Calculated properties

[Slack's formula on r2SCAN's elastic constants] Mn3GeO8 (space group Cmmm): lattice thermal conductivity at 300 K by Slack's formula = 20.5 W/(m K)